First-principles data

tetragonal Mg5AuZn2 (I4/mcm) was studied in r2SCAN meta-GGA, where its shear modulus G equals 30.2 GPa, its tensile modulus equals 77.1 GPa, its ν equals 0.28, its mass density equals 4.90 g/cm³, its bulk modulus of elasticity equals 56.0 GPa and its elastic anisotropy (universal index) equals 0.88.

Within r2SCAN+rVV10, hexagonal Y6RhTe2 (P-62m) is found to have an yttrium 4d occupation number per atom of 2.1, an Y 4d-band center vs. EF (occupied states) of -1.70 eV, a rhodium 4d occupation number per atom of 8.4, a Rh 4d-band center vs. EF (occupied states) of -2.72 eV, a tellurium 5s occupation number per atom of 1.6 and a Te 5s-band center vs. EF (occupied states) of -12.53 eV.

tetragonal NiPdGe (P4/nmm) was studied in phonons alone in r2SCAN, at 300 K, where its electronic mean free path ℓ at T = 300 K calculated with r²SCAN equals 25.4 nm.

The oxygen vacancy (V_O) in cubic In2O3 was studied in HSE06 hybrid DFT (remark: at or just beyond a band edge in HSE06), where its (+/0) donor level above the valence band equals 2.70 eV and its donor ionization energy (+/0) equals -0.09 eV.